First-principles data

## EuH$_2$B$_2$O$_3$ (P321, No. 150)
DFT (r2SCAN) results
density: 5.27 g/cm³
energy above competing phases: 52 meV/atom
cohesive energy: 5.45 eV/atom

## MnMgTl$_2$O$_6$ (R-3, No. 148)
DFT (r2SCAN) results
largest atomic moment: 2.49 μB
magnetisation: 0.00 T
lead of parallel spins over the best other order: -17 meV per magnetic atom

## Pt$_2$Ti (Immm, No. 71)
DFT (r2SCAN) results
formation energy: -0.94 eV/atom

## 2H-tin disulfide, +1% biaxial strain in the (0001) plane
LDA (VWN) results
calculated smallest direct gap: 1.183 eV
expt.: unstrained SnS2 (CdI2 type (C6), P-3m1): smallest direct gap 2.88 eV (direct transition, optical absorption)

## Zn$_2$SiGeN$_4$ (Pc, No. 7)
DFT-PBE results
electron effective mass: 0.23 m_e

## Co$_5$N (I4/m, No. 87)
DFT (r2SCAN) results
volume: 10.1 Å³/atom

## zinc-blende InP (F-43m), +2% biaxial strain in the (111) plane, other dimensions held
GFN1-xTB (tight binding) results
energy relative to the unstrained cell: 9.969 meV/atom
mean in-plane stress, positive in tension: 2.861 GPa

## AlScRb$_2$F$_8$ (I4/mmm, No. 139)
r2SCAN+rVV10 results
density: 3.51 g/cm³
cohesive energy: 5.19 eV/atom

## SnTlCsCl$_6$ (F-43m, No. 216)
r2SCAN+rVV10 results
magnetic moment: 0.00 μB/atom

## ScGaAlN3 (I4mm), +1.5% shear strain between [110] and [001]
DFT-PBEsol results
lowest optical phonon at the zone centre (negative if imaginary): 136.9 cm⁻¹
mean lattice thermal conductivity at 300 K: 5.189 W/(m K)
lattice thermal conductivity across the c axis at 300 K: 6.111 W/(m K)
lattice thermal conductivity along the c axis at 300 K: 3.345 W/(m K)
mean lattice thermal conductivity at 300 K with a single isotope of each element: 5.196 W/(m K)

## double perovskite IrCuSr$_2$O$_6$
DFT-PBEsol results
density: 7.24 g/cm³
states at Fermi level: 0.41 per eV per atom

## AlHSe (P3m1, No. 156)
r2SCAN+rVV10 results
magnetic moment: 0.00 μB/atom

## Th$_5$Y$_2$O$_{13}$ (R3m, No. 160)
DFT (r2SCAN) results
magnetic moment: 0.00 μB/atom

## Au$_2$Ir$_3$B$_2$ (P-4m2, No. 115)
DFT (r2SCAN) results
density: 17.89 g/cm³
energy above competing phases: 65 meV/atom
cohesive energy: 5.88 eV/atom
states at Fermi level: 0.37 per eV per atom

## InAl (Fd-3m)
DFT-PBEsol results
lowest optical phonon at the zone centre (negative if imaginary): 99.90 cm⁻¹

## MgGeO$_2$ (R-3m, No. 166)
LDA+U results
remark: without LO-TO splitting
highest zone-center phonon: 502 cm-1